## Sc4RuIr2Sn (R-3m), 193Ir Mössbauer resonance
r2SCAN meta-GGA results
δIS (Ir, rel. to Ir metal): 1.23 mm/s

## HgCr2S4 (Fd-3m)
r2SCAN+D3 results
remark: D3 may have made this false; with HSE06's ε∞
highest zone-center phonon frequency with LO-TO splitting: 392 cm^-1

## R-3 Pd20Te7(01-12) on Cmce FeSi2(110)
r2SCAN+rVV10 results
closest atomic contact across the interface: 2.29 Å
dipole potential step across the interface: -0.159 eV

## hexagonal antiperovskite Ba3SbN
HSE06 + SOC results
Seebeck coefficient S of the undoped material at 900 K: 50 μV/K

## C15H15N3OS (P-1)
r2SCAN+rVV10 results
ΔE_hull: 207 meV per atom
E_coh: 4.95 eV per atom
calculated density: 1.44 g/cc

## Zr2Ru3Sn (P-3m1)
DFT (PBEsol) results
frequency of the lowest Γ-point optical mode (negative values denote imaginary frequencies): 158.2 cm^-1

## PbYCuTe3 (Cmcm)
r2SCAN+rVV10 results
formation energy from the elements: -0.86 eV per atom

## CuNbO3 (P2_1/c)
r2SCAN shifted to the HSE06 gap results
theoretical excess of the optical onset over the energy gap: 0.33 eV
linear absorption coefficient (direct transitions, 589 nm): 0.65 per μm
ideal PCE at 0.5 μm absorber thickness (direct transitions only): 17.3 %